MgHg$_2$Zn$_2$S$_5$ (Imm2) by PBEsol -> cell volume 449.3 Å³, number of atoms in the cell 20, volume per atom 22.47 Å³
3R-tungsten disulfide (R3m) by LDA -> cell volume (hexagonal axes, 9 atoms) 153.4 Å³
thallium(I) sulfide (P$\bar{3}$m1) by PBEsol (remark: doubtful: it relaxed to a cell whose proportions differ from the given one's by over 8%) -> cell volume 87.55 Å³, number of atoms in the cell 3
La2GaAlO6 (R-3) by r2SCAN -> cell volume (hexagonal axes) 340.8 Å³, number of formula units Z 3, volume per atom 11.36 Å³
KMn$_2$H$_5$ (P$\bar{6}$2m) by r2SCAN -> cell volume (8 atoms) 96.00 Å³
Tb$_3$Eu$_2$In$_3$ (P6$_3$/mcm) by PBE+U -> cell volume 498.4 Å³, number of formula units Z 2, volume per atom 31.15 Å³
In2AlSbAs2 (P3m1) by MACE-MPA-0 (machine-learned potential) -> cell volume 176.1 Å³, number of atoms in the cell 6
Na$_4$InRh$_3$Se$_8$ (R$\bar{3}$m) by r2SCAN -> cell volume (hexagonal axes) 1022 Å³, number of atoms in the cell 48
Li$_2$TaSbO$_6$ (P4/m) by PBE -> cell volume (10 atoms) 115.6 Å³, volume per atom 11.56 Å³
Y$_5$Te$_2$ (C2/c) by r2SCAN+rVV10 -> cell volume (Z = 4) 859.3 Å³
K2Ce2US6 (C2/m) by r2SCAN+rVV10 -> cell volume 656.5 Å³, number of atoms in the cell 22
rhombohedral silver bismuth selenide (R$\bar{3}$m) by PBEsol -> cell volume (hexagonal axes, Z = 3) 285.2 Å³
MgHgMn$_2$Te$_4$ (R3m) by HSE12s (remark: not the ground state) -> cell volume (hexagonal axes) 815.5 Å³, number of formula units Z 3
ScSb$_3$SeTe$_5$ (Cm) by PBE+D3(BJ) -> cell volume (Z = 2) 583.1 Å³
InGa$_3$N$_4$ (P3m1) by GFN1-xTB (tight binding) -> cell volume 111.4 Å³, number of atoms in the cell 8
I-copper tungsten selenide by r2SCAN+rVV10 -> cell volume 328.7 Å³, number of atoms in the cell 14
ErAgSn (P-62m) by r2SCAN -> cell volume (9 atoms) 206.7 Å³, volume per atom 22.97 Å³
W$_3$Mo$_5$N$_8$ (P$\bar{6}$m2) by MACE-MPA-0 (machine-learned potential) -> cell volume 158.8 Å³, number of formula units Z 1, volume per atom 9.924 Å³
Cd3HgS3Se (Amm2) by PBEsol -> cell volume (16 atoms) 410.9 Å³, volume per atom 25.68 Å³
Ti4VCN4 (Immm) by r2SCAN -> cell volume (Z = 2) 189.0 Å³
SnGe$_2$SiO$_8$ (P$\bar{1}$) by PBEsol -> cell volume 115.8 Å³, number of atoms in the cell 12, volume per atom 9.652 Å³
LiH$_4$PCO$_3$ (P2$_1$/c) by r2SCAN+rVV10 -> cell volume (Z = 4) 386.5 Å³
antimony arsenide (R3m) by HSE06 -> cell volume (hexagonal axes) 157.0 Å³, number of atoms in the cell 6, volume per atom 26.17 Å³
Ti$_2$V$_2$Cu (Fmmm) by HSE06 -> cell volume 287.5 Å³, number of formula units Z 4, volume per atom 14.37 Å³
NaAgC2N2 (R-3m) by LDA -> cell volume (hexagonal axes, 18 atoms) 274.3 Å³
AcWN$_3$ (P4mm) by HSE06 -> cell volume 66.95 Å³, number of atoms in the cell 5, volume per atom 13.39 Å³
orthorhombic LaScO3 (Pnma) by MACE-MPA-0 (machine-learned potential) -> cell volume 270.7 Å³, number of formula units Z 4
Ta3TiC4 (Pmmm) by PET-MAD-S 1.6 (machine-learned potential) -> cell volume (8 atoms) 86.98 Å³
wurtzite indium antimonide by PBEsol -> cell volume 138.5 Å³, number of formula units Z 2
In$_2$GeSTe$_2$ (P3m1) by HSE06 -> cell volume 165.2 Å³, number of atoms in the cell 6
K$_9$V$_2$P$_4$F$_5$ (Fmm2) by r2SCAN -> cell volume 2041 Å³, number of formula units Z 4, volume per atom 25.51 Å³
CaCoO3 (Pm-3m) by MACE-MPA-0 (machine-learned potential) -> cell volume (Z = 1) 54.66 Å³